DFT results

We ran r²SCAN on the (010) surface of Mn4GaAl (space group P-1) (ending in Mn over Mn and Al) and found that its work function is 3.68 eV.

When the bismuth titanium tantalum oxide BiTiTaO₆ (space group P3̄1c) is calculated with r²SCAN, the electron mass (in the ab plane) is 1.4 m_e and the electron mass (along c) is 0.87 m_e.

We ran r²SCAN on the Au-Zn-Al compound AuZn₂Al₆ (space group P6̄2m) and found that its density is 5.528 g/cm³, its mean distance to the nearest neighbour is 2.588 Å, its lattice constant a is 7.018 Å, its lattice constant c is 3.448 Å and its mean distance from the Au site to its 9 nearest neighbours is 2.652 Å.

When LaAg2Al (space group Pnma) is calculated with r²SCAN, the nearest neighbours (Ag–Al) is 2.67 Å and the nearest neighbours (La–Ag) is 3.16 Å.

When double perovskite Sm₂NiMnO₆ (at 300 K) is calculated with r2SCAN+U, the lattice thermal conductivity within one 100 nm grain (a) is 4.1 W/(m K), the lattice thermal conductivity within one 100 nm grain (b) is 3.6 W/(m K) and the lattice thermal conductivity within one 100 nm grain (c) is 4.3 W/(m K).

We ran r²SCAN on the strontium gallium silicide Sr₂GaSi (space group P2₁/m) and found that its field gradient Vzz (Ga) is -1.57 ×10²¹ V/m², its field gradient's asymmetry (Ga) is 0.86, its quadrupole coupling size (Ga) is 6.50 MHz, its highest NQR line (Ga) is 3.63 MHz, its field gradient Vzz (Si) is 0.94 ×10²¹ V/m² and its field gradient's asymmetry (Si) is 0.40.

When the neutral Se vacancy (V_Se) in CuGa₃P₂Se₂ (space group P4̄m2) (Se-rich) is calculated with r²SCAN, the unrelaxed formation energy is 3.85 eV and the change of net moment is 0.0 μB.

We ran r²SCAN on the Y-Fe compound Y₂Fe₃ (space group Cmce) and found that its states at the Fermi level is 0.72 per eV per atom.

We ran r²SCAN on the calcium lanthanum titanium oxide CaLaTi₂O₆ (space group Pmn2₁) and found that its nearest neighbours (Ti–O) is 1.98 Å, its nearest neighbours (Ca–O) is 2.39 Å and its nearest neighbours (La–O) is 2.43 Å.

We ran r2SCAN+U on SnGeVO₆ (space group P4₂nm) and found that its percent change of axes for 1 percent of volume (a) is 0.39 and its percent change of axes for 1 percent of volume (c) is 0.21.

When perovskite neodymium manganite is calculated with r2SCAN+U, the formation energy is -2.97 eV/atom.

When Nb₂Sb₂S₇ (space group Imm2) is calculated with r2SCAN+SOC, the r2SCAN gap with the coupling is 0.49 eV.

Measurements on Al2O3 (phase not stated) find a cohesive energy of 3076 kJ/mol (298 K, enthalpy of atomisation at 298.15 K) and a density of 3.9 g/cm³ (alumina). When bixbyite aluminum(III) oxide (space group Ia3̄) is calculated with r²SCAN, the energy above hull is 40 meV/atom, the cohesive energy is 6.41 eV/atom and the density is 3.86 g/cm³.

We ran r2SCAN+rVV10 on SrZnO₂ (101) deposited on InGaSb₂ (100) [zincblende (110)] and found that its work of separation is 0.56 J/m², its shortest distance across is 2.13 Å and its interface dipole is -0.61 eV.

We ran r²SCAN on IrSi3As2 (space group P1) and found that its mean phonon frequency (Ir) is 138 cm-1, its mean phonon frequency (Si) is 344 cm-1 and its mean phonon frequency (As) is 199 cm-1.

When ZrTi2Te6 (space group P-31m) is calculated with r2SCAN+rVV10 (remark: metallic, and in good metals electrons carry most of the heat), the bulk over shear modulus is 1.52, the longitudinal sound speed is 3.03 km/s, the transverse sound speed is 1.79 km/s, the mean sound speed is 1.99 km/s, the Debye temperature is 194 K and the minimum lattice thermal conductivity is 0.39 W/(m K).